First-principles data

BaGe4O9 (space group P321), F_O defect, Wyckoff site 6g, x = 0.11, y = 0.79, z = 0.69, growth conditions minimizing the defect's E_form by r²SCAN with HSE06 band edges (remark: The perfect crystal gains by a distortion that a defect or a carrier set off in another calculation, so it is probably unstable at 0 K, and these numbers are for the undistorted form) -> defect formation energy E^f for a mid-gap Fermi level 0.39 eV
AgZn4(001) surface (space group C2/m), thickness t = 5.5 Å by DFT (PBEsol) -> calculated Eg 0.00 eV